Crystal & Space group & Functional & Unscreened plasma energy of free electrons [eV] & Least unscreened plasma energy over polarisations [eV] & Lowest plasmon [eV] & Plasmonic quality −ε1/ε2 at 633 nm & Sunlight absorbed by an opaque piece [%] & Daylight through a 10 nm film [%] \\
\hline
Ni$_9$Ga$_2$Al & P4/mmm & r2SCAN & 4.03 & 3.80 & 18.05 & 0.53 & 33 & 19 \\
Sc$_4$TaRh$_5$ & P4/mmm & r2SCAN & 4.14 & 3.77 & 11.65 & 0.36 & 41 & 43 \\